Simulation summary

Ba$_3$Zn$_2$As$_4$ (C2/m, no. 12); r2SCAN+rVV10; Ba 5p PDOS per atom integrated over occupied states 6.0; E$_F$-referenced center of mass of the occupied Ba 5p partial DOS -13.56 eV; Zn 3d PDOS per atom integrated over occupied states 10; E$_F$-referenced center of mass of the occupied Zn 3d partial DOS -7.28 eV; As 4s PDOS per atom integrated over occupied states 1.8; E$_F$-referenced center of mass of the occupied As 4s partial DOS -10.42 eV
RbGe3As3 (Pnma), Si on As's site, site 4c at 0.04 0.25 0.87; r2SCAN+rVV10 with HSE06 band edges; transition level ε(0/−1) measured from the VBM 0.06 eV; transition level ε(0/−1) measured down from the CBM 1.16 eV
InGaPaCl6 (P-31c); r2SCAN+rVV10; volume 32.5 Å³ per atom
VNi2Ru (I-4m2), 99Ru Mössbauer spectrum; r2SCAN meta-GGA; Ru isomer shift relative to Ru metal 0.07 mm/s; quadrupole coupling eQV_zz at the Ru site 0.26 mm/s; principal EFG component V$_{zz}$ at the Ru site 3.32 ×10²¹ V/m²; EFG asymmetry (Ru) 0.00
Rb2FePu3O12 (C2/m); r2SCAN+U; energy above the convex hull 101 meV per atom; mass per unit volume 6.17 g/cm3
TiAu$_2$ (I4/mmm, no. 139), non-spin-polarized; r2SCAN meta-GGA; ΔH$_f$ -0.46 eV per atom
GePtS$_3$Se (Pm, no. 6); rev-vdW-DF2; harmonic average of the effective mass of holes over crystal directions 0.537 m0; shear modulus (VRH average) 29.14 GPa; polycrystalline Young's modulus (Hill) 71.44 GPa; Poisson's ratio (Hill) 0.226
K2HgGeO4 (I-4); r2SCAN meta-GGA; shortest Ge–O bond length 1.77 Å; shortest Hg–O bond length 2.24 Å; shortest K–O bond length 2.58 Å
Fe$_4$PdPt$_3$ (Pmmm, no. 47); r2SCAN meta-GGA; magnetic moment per atom 1.78 μB per atom
Zr2InN (R-3m), (0001) surface, ending in Zr over N and, on the other side, ending in In over Zr; r2SCAN meta-GGA; γ$_{avg}$ 1.72 J/m2; mean surface stress (f$_{xx}$ + f$_{yy}$)/2 (tension positive) 1.3 N/m
KNa$_9$Tl$_3$ (C2/m, no. 12); r2SCAN meta-GGA; plasma energy ħω_p 3.56 eV; root-mean-square Fermi velocity 6.08 ×10⁵ m/s; figure of merit ρ$_{0λ}$ 25.5 ×10⁻¹⁶ Ω m²; minimum plasma energy ħω_p 2.89 eV; maximum plasma energy ħω_p 4.50 eV; product of bulk resistivity and mean free path (ρ$_{0λ}$) along the optimal axis 17.6 ×10⁻¹⁶ Ω m²
InAl(BO3)2 (R-3), at 600 K; r2SCAN meta-GGA; cubic force at classical thermal amplitudes (% of harmonic) 17; % of heat-carrying phonon scattering from 4ph processes 6; Wigner coherence term as a percentage of total κ$_L$ 6